r²SCAN run on BSi2As (space group I-42d) finished: unit cell volume (16 atoms) = 259.6 Å³
BLYP run on hexagonal GaAs (space group P63/mmc, No. 194) finished: unit cell volume (4 atoms) = 87.97 Å³
GGA-PBEsol run on orthorhombic Zn2SnSiN4 (space group Pmn21, No. 31) finished: unit cell volume (16 atoms) = 187.3 Å³
MS2 run on monoclinic GeSi3 (space group Cc, No. 9) finished: unit cell volume = 299.0 Å³, number of formula units Z = 4
GGA-PBEsol run on antiperovskite Cr3GaN finished: unit cell volume = 53.89 Å³, number of formula units Z = 1
GGA-PBEsol run on cubic CsRb3Cl4 (space group Im-3m, No. 229) finished: unit cell volume = 490.6 Å³, number of formula units Z = 2
r²SCAN run on cubic CoCuBe2 (space group Fm-3m, No. 225) finished: unit cell volume (16 atoms) = 144.8 Å³
WC run on monoclinic ordered Hg0.25Zn0.75Te (space group Cm, No. 8) finished: unit cell volume = 469.8 Å³, number of atoms in the cell = 16
optB88-vdW run on InGaP2 (space group Cmmm) finished: unit cell volume (16 atoms) = 396.2 Å³
r²SCAN+rVV10 run on hexagonal NbAlCo (space group P63/mmc, No. 194) finished: unit cell volume = 84.05 Å³, number of atoms in the cell = 6, volume per atom = 14.01 Å³
GGA-PBEsol run on tetragonal BaY2O2 (space group I4/mmm, No. 139) finished: unit cell volume = 278.9 Å³, number of atoms in the cell = 10, volume per atom = 27.89 Å³
GGA-PBE run on Ag2ZnSiS4 (space group Pc) finished: unit cell volume = 341.6 Å³, number of atoms in the cell = 16
GGA-PBEsol run on ZnB4Pb (space group Pmmm) finished: unit cell volume = 68.15 Å³, number of atoms in the cell = 6
r²SCAN run on hexagonal BaAl2O4 (space group P6322, No. 182) finished: unit cell volume (Z = 2) = 208.6 Å³, volume per atom = 14.90 Å³
r²SCAN run on tetragonal KGaTe2 (space group I-42d, No. 122) finished: unit cell volume (Z = 4) = 582.5 Å³
PET-MAD-S 1.6+D3(BJ) (machine-learned potential) run on monoclinic Rb3At2IBr3Cl3 (space group Cm, No. 8) finished: unit cell volume (24 atoms) = 852.2 Å³
r²SCAN run on orthorhombic NaMg2OsH5 (space group Cmc21, No. 36) finished: unit cell volume (Z = 4) = 483.1 Å³
r²SCAN+rVV10 run on tetragonal CaNi2Ge2 (space group I4/mmm, No. 139) finished: unit cell volume (10 atoms) = 161.6 Å³
SevenNet-0 (machine-learned potential) run on rhombohedral TiAl4 (space group R-3m, No. 166) finished: unit cell volume (hexagonal axes, Z = 3) = 246.4 Å³
GGA-PBEsol run on monoclinic Ag5NiSn2 (space group Pm, No. 6) finished: unit cell volume = 137.3 Å³, number of atoms in the cell = 8
SevenNet-0 (machine-learned potential) run on hexagonal AlZr (space group P-6m2, No. 187) finished: unit cell volume = 40.33 Å³, number of formula units Z = 1
r²SCAN+rVV10 run on triclinic KTcBr6Cl (space group P1, No. 1) finished: unit cell volume = 290.0 Å³, number of atoms in the cell = 9, volume per atom = 32.22 Å³
SevenNet-0 (machine-learned potential) run on Zn3Al2Ge3N8 (space group Cmm2) finished: unit cell volume (32 atoms) = 375.1 Å³, volume per atom = 11.72 Å³
GGA-PBEsol run on cubic BAs (space group F-43m) finished: unit cell volume = 108.4 Å³, number of atoms in the cell = 8, volume per atom = 13.55 Å³
r²SCAN run on TiMo2C3 (space group P63/mmc) finished: unit cell volume (Z = 2) = 123.2 Å³, volume per atom = 10.27 Å³
GGA-PBEsol run on trigonal K3H2F (space group P-3m1, No. 164) finished: unit cell volume = 122.3 Å³, number of atoms in the cell = 6
HISS+SOC run on MgY3C (space group Pm-3m) finished: unit cell volume = 124.6 Å³, number of atoms in the cell = 5
PET-OMAD-S (machine-learned potential) run on monoclinic BeZnCd4Se6 (space group Cm, No. 8) finished: unit cell volume = 596.3 Å³, number of formula units Z = 2
HSE06 run on monoclinic Cu2CdGeTe2S2 (space group C2, No. 5) finished: unit cell volume (16 atoms) = 386.6 Å³, volume per atom = 24.16 Å³
r²SCAN+rVV10 run on monoclinic BaPbHgO2Br2 (space group Cm, No. 8) finished: unit cell volume = 343.3 Å³, number of atoms in the cell = 14
PET-MAD-S 1.6 (machine-learned potential) run on hexagonal Na2ZrF6 (space group P-62m, No. 189) finished: unit cell volume (Z = 1) = 100.3 Å³
r²SCAN run on cubic HfFeIr6 (space group Fm-3m, No. 225) (remark: not the ground state) finished: unit cell volume (Z = 4) = 470.0 Å³